We ran r2SCAN on B2 YIr [Pm-3m] (remark: the magnetic order is undecided) and found that its total spin moment is 0.00 μB per formula unit.
We ran r2SCAN+rVV10 on TlCs2SbCl6 [C2/m, #12] and found that its total spin moment is 0.00 μB per formula unit.
We ran r2SCAN+rVV10 on Cu2BeTiS4 [P-42m] and found that its total spin moment is 0.00 μB per formula unit.
We ran HSE06 on orthorhombic ScGdO3 (remark: the magnetic order is undecided) and found that its total spin moment is 0.00 μB per formula unit.
When Ti4Ni4Si7 (titanium nickel silicide) [I4/mmm, #139] is calculated with PBE, the total spin moment is 0.00 μB per formula unit.
When Ca2Pd6Cd11 intermetallic [R-3m, #166] is calculated with r2SCAN, the total spin moment is 0.00 μB per formula unit.
We ran PBE on Cr2TiO6 (chromium titanium oxide) [P42/mnm, #136] and found that its total spin moment is 4.00 μB per formula unit.
When ZnSr2SiS5 [P21, #4] is calculated with r2SCAN, the total spin moment is 0.00 μB per formula unit.